DFT results

- ZnFeF5 (space group #14): r2SCAN+U single-crystal elastic constant C44 21.0 GPa, single-crystal elastic constant C55 28.1 GPa, single-crystal elastic constant C66 36.4 GPa, single-crystal elastic constant C15 -8.6 GPa, single-crystal elastic constant C25 0.9 GPa, single-crystal elastic constant C35 -21.5 GPa
- Hf4Mo2Ga3C3 (space group #15): r²SCAN hafnium 5d occupation number per atom 2.9, band center ε_5d − E_F of occupied Hf states -3.39 eV, molybdenum 4d occupation number per atom 5.1, band center ε_4d − E_F of occupied Mo states -3.27 eV, gallium 4s occupation number per atom 1.1, band center ε_4s − E_F of occupied Ga states -6.68 eV